When alpha-phosphorus(V) nitride [C2/c, monoclinic] (at 600 K) is calculated with r2SCAN, the frequency below which heat is carried in 100 nm grains (50%) is 224 cm-1 and the frequency below which heat is carried in 100 nm grains (90%) is 663 cm-1.
When tetragonal lithium nitridotungstate [P4_2/nmc, tetragonal] (at 300 K) is calculated with r2SCAN, the frequency below which heat is carried in 100 nm grains (50%) is 95 cm-1 and the frequency below which heat is carried in 100 nm grains (90%) is 351 cm-1.